DFT results

Within the Bethe-Salpeter equation for an X-ray absorption spectrum (on r²SCAN's bands), trigonal Ca2CN2F2 in P-3m1, no. 164 is found to have a BSE-calculated cross-section σ at the first peak of the carbon K-edge NEXAFS spectrum of 14 Mb.